Ga$_3$Co$_4$Ge (R$\bar{3}$m) (at the lattice parameters of Co$_4$Ga$_3$Sn) was studied in r2SCAN, where its net moment equals 0.34 μB per atom.
Within r2SCAN, Al$_4$Pu (Imma) is found to have a net moment of 0.00 μB per atom.
BiSn$_2$Pt$_3$Zr$_2$Lu (Imm2) was studied in r2SCAN, where its net moment equals 0.00 μB per atom.
Within rVV10, CaMn2O4 (Pbcm) (remark: in its own antiferromagnetic order) is found to have a net moment of 0.00 μB per atom.
Within r2SCAN, LiHoCdP2 (Pnma) (remark: 4f moments left out) is found to have a net moment of 0.00 μB per atom.
ZnAmSbO (P4/nmm) was studied in r2SCAN, where its net moment equals 1.54 μB per atom.
Mn4Se5S (C2/m) was studied in r2SCAN, where its net moment equals 1.60 μB per atom.
Within r2SCAN, V$_3$Ti (Cmcm) is found to have a net moment of 0.35 μB per atom.
PuP$_2$O$_7$ (Pa$\bar{3}$) was studied in r²SCAN+U, where its net moment equals 0.40 μB per atom.
PtFe$_2$Cr (I$\bar{4}$m2) was studied in r2SCAN, where its net moment equals 0.69 μB per atom.
spinel manganese thiochromite (Fd$\bar{3}$m) was studied in r2SCAN, where its net moment equals 0.86 μB per atom. Experiment gives it a saturation moment per atom of 0.171 μB (spinel, 1.5 K, extrapolated to zero field, magnetization).
Within HSE06, M'-yttrium tantalate is found to have a net moment of 0.00 μB per atom.
Within r²SCAN+U, Fe$_3$CdMg$_4$P$_{16}$O$_{48}$ (P$\bar{1}$) (remark: the magnetic order is undecided) is found to have a net moment of 0.06 μB per atom.
V$_2$ZnMg$_3$O$_8$ (R$\bar{3}$m) (+2.4% [0001] uniaxial strain, lateral dimensions fixed) was studied in HSE06, where its net moment equals 0.14 μB per atom.
Within r²SCAN+U, SnNiLiO$_4$ (Imma) is found to have a net moment of 0.14 μB per atom.
AlFeRuMn (F$\bar{4}$3m) was studied in PBEsol (remark: not the ground state), where its net moment equals 0.51 μB per atom.
Pb2MnUO6 (R3) was studied in r²SCAN+U, where its net moment equals 0.50 μB per atom.
NiV$_5$ (Cmmm) was studied in r2SCAN, where its net moment equals 0.03 μB per atom.
InNi$_6$Ti (P$\bar{6}$m2) was studied in r2SCAN, where its net moment equals 0.00 μB per atom.
Within r2SCAN, ReSrF$_6$ (R$\bar{3}$m) (at the lattice parameters of BaReF$_6$) is found to have a net moment of 0.38 μB per atom.
LiCeC$_2$N$_4$ (P2$_1$/m) was studied in r2SCAN, where its net moment equals 0.00 μB per atom.
Within r2SCAN, Mo$_2$VO$_8$ (C2/m) (at the lattice parameters of TaMo$_2$O$_8$) is found to have a net moment of 0.09 μB per atom.
RbCuSe (Pnma) was studied in PBEsol, where its net moment equals 0.00 μB per atom.
Within r2SCAN, PdCa$_3$Ge$_3$ (Cmcm) is found to have a net moment of 0.00 μB per atom.
Al$_2$CoRu (P4/mmm) (at the lattice parameters of FeCoAl$_2$) was studied in PBEsol, where its net moment equals 0.00 μB per atom.
Within r2SCAN, Mg$_5$Sc$_3$ (Im$\bar{3}$m) is found to have a net moment of 0.00 μB per atom.
MnP-type FeS (Pnma) was studied in r²SCAN+rVV10, where its net moment equals 0.00 μB per atom.
Within r2SCAN, cobalt monoboride (P6$_3$/mmc) (at the lattice parameters of PtB) is found to have a net moment of 0.85 μB per atom.
Co$_2$CaBa$_3$O$_8$ (P$\bar{3}$m1) was studied in HSE06 (remark: not the ground state), where its net moment equals 0.71 μB per atom.
SnRhRuFe (F$\bar{4}$3m) was studied in r2SCAN, where its net moment equals 1.17 μB per atom.
D019 InNi$_3$ (+1.5% biaxial strain parallel to (11$\bar{2}$0)) was studied in AM05, where its net moment equals 0.12 μB per atom.
NbMn$_2$MgO$_6$ (P1) was studied in optPBE-vdW, where its net moment equals 0.10 μB per atom.